Simulation summary

Formula & Space group & Method & Result \\
\hline
Nb$_3$AsP$_2$ & Imm2 & GGA-PBE & cell volume 397.0 Å³; number of atoms in the cell 24; volume per atom 16.54 Å³ \\
VReFe$_2$ & F$\bar{4}$3m & r²SCAN & cell volume V 204.5 Å³; number of formula units Z 4; volume per atom 12.78 Å³ \\
CsKCd$_2$SPo$_2$ & Cm & rev-vdW-DF2 & unit cell volume 525.4 Å³; number of formula units Z 2 \\
Y$_8$As$_3$PSe$_3$ & R$\bar{3}$m & r2SCAN+rVV10 & conventional cell volume (hexagonal axes) 1130 Å³; number of atoms in the cell 45; volume per atom 25.12 Å³ \\
infinite-layer CaFeO$_2$ & P4/mmm & MACE-MPA-0 (machine-learned potential) & cell volume V 52.08 Å³; number of atoms in the cell 4 \\
BiNbO$_4$ & P$\bar{4}$m2 & PET-OMAD-S (machine-learned potential) & unit cell volume (6 atoms) 73.07 Å³; volume per atom 12.18 Å³ \\
Sr3Ca2N10 & C2/m & GGA-PBE & unit-cell volume 433.8 Å³; number of formula units Z 2; volume per atom 14.46 Å³ \\
YAgO$_2$ & R$\bar{3}$m & GGA-PBEsol & cell volume V (hexagonal axes) 193.6 Å³; number of formula units Z 3 \\
SbCl$_5$ & P6$_3$/mmc & optB86b-vdW & cell volume (Z = 2) 373.6 Å³; volume per atom 31.13 Å³ \\
CuPt-ordered InGaSb$_2$ & R3m & SevenNet-l3i5 (machine-learned potential) & unit cell volume (hexagonal axes, 12 atoms) 399.8 Å³ \\
Cd$_3$ZnTe$_3$S & R3m & PET-MAD-S 1.6+D3(BJ) (machine-learned potential) & volume of the unit cell (hexagonal axes) 725.7 Å³; number of formula units Z 3; volume per atom 30.24 Å³ \\
NaCuHfSe$_3$ & Cmcm & r2SCAN+rVV10 & cell volume (Z = 4) 511.7 Å³ \\
Sc$_9$B & R$\bar{3}$m & r²SCAN & cell volume V (hexagonal axes, 60 atoms) 1353 Å³; volume per atom 22.55 Å³ \\
Sr$_3$CaCl$_4$Br$_4$ & Cm & optB88-vdW & cell volume (24 atoms) 751.9 Å³ \\
tetragonal TlSe & - & PET-OMat (a learned potential that was trained on PBE), at its own relaxed structure and not DFT's & unit cell volume (16 atoms) 486.1 Å³ \\
Pb$_3$SnTe$_4$ & R$\bar{3}$m & r2SCAN+rVV10 & unit-cell volume (hexagonal axes) 805.9 Å³; number of atoms in the cell 24; volume per atom 33.58 Å³ \\
Fe$_2$Co$_3$PtNi$_2$ & Cmmm & r²SCAN & volume of the unit cell 186.7 Å³; number of formula units Z 2; volume per atom 11.67 Å³ \\
fluorite-type SrCl2 & Fm-3m & PET-OMat-S (machine-learned potential) & cell volume 349.7 Å³; number of formula units Z 4; volume per atom 29.14 Å³ \\
Ru3Pt & R-3m & r²SCAN & unit cell volume (hexagonal axes, 48 atoms) 670.6 Å³; volume per atom 13.97 Å³ \\
Ba$_2$MgAl$_2$As$_4$ & C2/m & PET-OMAD-S (machine-learned potential) & unit cell volume 448.0 Å³; number of atoms in the cell 18 \\
HBO2 & P21/c & r2SCAN+rVV10 & cell volume V 403.2 Å³; number of atoms in the cell 48 \\
SrZnAgSn2 & I-4m2 & WC & cell volume (10 atoms) 243.2 Å³ \\
In3Ga13 & Pmm2 & r²SCAN & unit cell volume 318.4 Å³; number of formula units Z 1; volume per atom 19.90 Å³ \\
KH2PO3S & Cm & r²SCAN & volume of the conventional unit cell 227.2 Å³; number of atoms in the cell 16 \\